Calculated properties

TM run on Si₄Ge₃C (P4̄3m) finished: volume of the conventional unit cell (8 atoms) = 141.9 Å³
LDA+SOC run on simple cubic tin finished: unit-cell volume = 27.40 Å³, number of atoms in the cell = 1, volume per atom = 27.40 Å³
SG4 run on Ba₂WAlO₆ (Fm3̄m) finished: unit cell volume = 490.5 Å³, number of atoms in the cell = 40, volume per atom = 12.26 Å³
HSE06 run on KAgRbIrH6 (F-43m) finished: cell volume V (Z = 4) = 557.8 Å³
r²SCAN+rVV10 run on MgAl₂Te₄ (I4̄) finished: unit cell volume = 450.9 Å³, number of atoms in the cell = 14
r2SCAN run on Sr₄HfO₆ (R3̄c) finished: cell volume V (hexagonal axes) = 1034 Å³, number of atoms in the cell = 66, volume per atom = 15.66 Å³
r²SCAN+SOC run on Cu₂As (Fm3̄m) finished: unit cell volume (12 atoms) = 181.3 Å³
PBE run on Sm₂Fe₁₅Co₂ (Cm) finished: unit cell volume (Z = 2) = 519.5 Å³
r²SCAN+D4 run on molybdenite (molybdenum disulfide) (P6₃/mmc) finished: unit cell volume (6 atoms) = 109.0 Å³
r2SCAN run on Sn₆S₅ (C2/m) finished: cell volume V = 552.7 Å³, number of atoms in the cell = 22
HSE12+SOC run on LiZn₂AlSe₄ (I4̄) finished: volume of the conventional unit cell = 365.9 Å³, number of atoms in the cell = 16, volume per atom = 22.87 Å³
r2SCAN run on U2O2Cl5 (Cmmm) finished: unit cell volume (18 atoms) = 486.2 Å³
r2SCAN run on TlHClF (Ima2) finished: cell volume = 335.2 Å³, number of formula units Z = 4
r2SCAN run on YbAgGe (P6̄2m) finished: cell volume V (Z = 3) = 185.5 Å³, volume per atom = 20.61 Å³
rigid-ion Morse (force field) run on Mg₄ZnO₅ (I4/m) finished: unit cell volume = 188.6 Å³, number of formula units Z = 2
r2SCAN run on Hf₅Zr₅Sn₆ (Amm2) finished: cell volume = 713.6 Å³, number of formula units Z = 2
PET-MAD-S 1.6 (machine-learned potential) run on wurtzite zinc telluride finished: unit-cell volume = 114.1 Å³, number of formula units Z = 2
LDA run on InAlPSb (P3m1) finished: volume of the unit cell = 105.6 Å³, number of formula units Z = 1, volume per atom = 26.40 Å³
r2SCAN run on Tl₂CdSiS₄ (I4̄2m) finished: unit cell volume = 397.0 Å³, number of atoms in the cell = 16, volume per atom = 24.81 Å³
r²SCAN+rVV10 run on Mn₂VTe₅ (P1) finished: unit cell volume (16 atoms) = 412.2 Å³
LDA run on LaOs₂Si₂ (I4/mmm) finished: volume of the conventional unit cell (10 atoms) = 171.8 Å³, volume per atom = 17.18 Å³
HSE06+D3 run on Cd₅(SH)₂S₃Br₂ (P2₁/m) finished: unit cell volume (28 atoms) = 670.6 Å³
r²SCAN+rVV10 run on Ba₂Bi (Pnma) finished: unit cell volume (12 atoms) = 519.6 Å³, volume per atom = 43.30 Å³
r2SCAN run on BaSr2F6 (P-3m1) finished: conventional cell volume (9 atoms) = 156.3 Å³